{"formula": "AlP", "sg": "P42/mnm", "case": "+1.5% uniaxial strain along [001]", "xc": "GLLB-SC", "computed direct gap Eg,dir [eV]": 2.931, "experimental value": "unstrained AlP (zincblende, F-43m): smallest direct gap 3.62 eV (298 K)"}